DFT results

BaCoOS (space group No. 63) by r²SCAN+rVV10 → volumetric mass density 5.39 g/cm^3, ΔE vs. competing phases 12 meV/atom, atomization energy per atom 5.14 eV atom⁻¹
Mg2Pd4SnSi (space group No. 166) by r2SCAN → volumetric mass density 8.27 g/cm^3, atomization energy per atom 4.10 eV atom⁻¹, Fermi-level density of states 0.361 per eV per atom